Calculations on In2Si2O7 (C2/m) with the Bethe-Salpeter equation for an X-ray absorption spectrum (on r²SCAN's bands) (remark: at one of O's 3 sites) yield a cross-section at the first peak of the O K edge by the Bethe-Salpeter equation of 1.31 Mb.